Simulation summary

KYP₄O₁₂ [P2₁]
functional: DFT (r2SCAN)
m*_DOS (electrons): 0.55 m_e
effective DOS Nc (T = 300 K): 1e+19 cm⁻³
ΔE to next CB: 0.50 eV
hole effective mass: 5.5 m_e
DOS effective mass m*_DOS (holes): 7.3 m_e
effective density of states in the valence band at 300 K: 5e+20 cm⁻³

Ba₁₁Ta₆S₂₆ [P1]
functional: r²SCAN+rVV10
m*_DOS (electrons): 0.59 m_e
effective DOS Nc (T = 300 K): 1.1e+19 cm⁻³
ΔE to next CB: 0.45 eV
hole effective mass: 1.4 m_e
DOS effective mass m*_DOS (holes): 1.8 m_e
effective density of states in the valence band at 300 K: 6e+19 cm⁻³

Pa₂OBr₈ [Immm]
functional: r²SCAN+rVV10
m*_DOS (electrons): 22 m_e
effective DOS Nc (T = 300 K): 2.6e+21 cm⁻³
ΔE to next CB: 0.00 eV
hole effective mass: 3.3 m_e
DOS effective mass m*_DOS (holes): 5.8 m_e
effective density of states in the valence band at 300 K: 3.5e+20 cm⁻³

CsUO2(NO3)3 [R-3c]
functional: DFT (r2SCAN)
m*_DOS (electrons): 49 m_e
effective DOS Nc (T = 300 K): 8.6e+21 cm⁻³
ΔE to next CB: 0.00 eV
hole effective mass: 48 m_e
DOS effective mass m*_DOS (holes): 35 m_e
effective density of states in the valence band at 300 K: 5.2e+21 cm⁻³

EuFeTeO₆ [P3̄1c]
functional: r²SCAN+U
m*_DOS (electrons): 10 m_e
effective DOS Nc (T = 300 K): 7.9e+20 cm⁻³
splitting between the lowest CB and the next like-spin CB: 0.00 eV
energy of the opposite-spin conduction band minimum above the CBM: 2.07 eV
hole effective mass: 3.4 m_e
DOS effective mass m*_DOS (holes): 3.8 m_e

Zn₂SiO₄ [I4̄2d]
functional: DFT (r2SCAN)
m*_DOS (electrons): 0.36 m_e
effective DOS Nc (T = 300 K): 5.4e+18 cm⁻³
ΔE to next CB: 3.79 eV
hole effective mass: 5.2 m_e
DOS effective mass m*_DOS (holes): 15 m_e
effective density of states in the valence band at 300 K: 1.5e+21 cm⁻³

MnFeS2 [P-4m2]
functional: r²SCAN+rVV10
m*_DOS (electrons): 0.71 m_e
effective DOS Nc (T = 300 K): 1.5e+19 cm⁻³
splitting between the lowest CB and the next like-spin CB: 0.55 eV
energy of the opposite-spin conduction band minimum above the CBM: 0.34 eV
hole effective mass: 4.8 m_e
DOS effective mass m*_DOS (holes): 9.2 m_e

SrCa2PuO6 [R3]
functional: DFT (r2SCAN)
m*_DOS (electrons): 23 m_e
effective DOS Nc (T = 300 K): 2.8e+21 cm⁻³
splitting between the lowest CB and the next like-spin CB: 0.00 eV
energy of the opposite-spin conduction band minimum above the CBM: 0.63 eV
hole effective mass: 31 m_e
DOS effective mass m*_DOS (holes): 18 m_e